Simulation summary

Pt4Pd [No. 12]
functional: PET-MAD-S 1.6 (machine-learned potential)
volume of the unit cell: 153.2 Å³
number of formula units Z: 2

CoPdPt2 [No. 160]
functional: DFT (r2SCAN)
volume of the unit cell (hexagonal axes): 171.6 Å³
number of atoms in the cell: 12

HfZrNb2N4 [No. 65]
functional: DFT (PBEsol)
volume of the unit cell: 176.7 Å³
number of formula units Z: 2
volume per atom: 11.04 Å³

In [No. 139]
functional: optB88-vdW
volume of the unit cell: 56.31 Å³
number of atoms in the cell: 2

AlBN2 [No. 187]
functional: DFT-LDA
volume of the unit cell (4 atoms): 47.46 Å³

AlInGa2S6 [No. 146]
functional: DFT (PBEsol)
volume of the unit cell (hexagonal axes): 563.6 Å³
number of atoms in the cell: 30

Ca2Ni21B6 [No. 225]
functional: DFT (r2SCAN)
volume of the unit cell: 1177 Å³
number of formula units Z: 4
volume per atom: 10.15 Å³

HgBeS2 [No. 122]
functional: DFT (r2SCAN)
volume of the unit cell (16 atoms): 307.4 Å³

A15 Mo3Si [Pm-3n]
functional: WC
volume of the unit cell (8 atoms): 116.3 Å³
volume per atom: 14.54 Å³

PdIn2 [I4/mcm]
functional: DFT (PBEsol)
volume of the unit cell: 240.5 Å³
number of atoms in the cell: 12
volume per atom: 20.04 Å³

Fe7Ru [Im-3m]
functional: SevenNet-l3i5 (machine-learned potential)
volume of the unit cell: 186.1 Å³
number of atoms in the cell: 16

PrNi2Sb2 [No. 139]
functional: MACE-MPA-0 (machine-learned potential)
remark: not the ground state
volume of the unit cell: 206.2 Å³
number of atoms in the cell: 10

Mg2VI6 [No. 12]
functional: MACE-MPA-0+D3(BJ) (machine-learned potential)
volume of the unit cell: 603.6 Å³
number of atoms in the cell: 18

Mn3CuFe2Ge6 [No. 12]
functional: DFT (PBEsol)
volume of the unit cell (24 atoms): 340.8 Å³

IrRhZnSi [No. 216]
functional: DFT (PBEsol)
volume of the unit cell: 205.9 Å³
number of formula units Z: 4

hcp Hf [P63/mmc]
functional: DFT (r2SCAN)
volume of the unit cell (2 atoms): 44.89 Å³
volume per atom: 22.44 Å³

SrTe2 [No. 140]
functional: hybrid DFT (HSE06)
volume of the unit cell (Z = 4): 418.9 Å³

Cu2NiSiS4 [Fmm2]
functional: DFT (r2SCAN)
volume of the unit cell: 556.5 Å³
number of atoms in the cell: 32

CoPS [No. 31]
functional: PET-OMat-S (machine-learned potential)
volume of the unit cell: 81.59 Å³
number of formula units Z: 2

L12 AuPd3
functional: r²SCAN+rVV10
volume of the unit cell (4 atoms): 61.23 Å³
volume per atom: 15.31 Å³

MgB2C2 [No. 58]
functional: r²SCAN+D3(BJ)
volume of the unit cell (10 atoms): 90.66 Å³

Ca4Ag4Bi3Sb [No. 6]
functional: hybrid DFT (HSE06)
remark: doubtful: the k-mesh, or the interpolation on it, may be too coarse
volume of the unit cell: 316.2 Å³
number of atoms in the cell: 12
volume per atom: 26.35 Å³

V2PdNi [No. 65]
functional: DFT (PBEsol)
volume of the unit cell (Z = 2): 100.3 Å³

DyGdPt [Pnma]
functional: PBE+U
volume of the unit cell (Z = 4): 308.8 Å³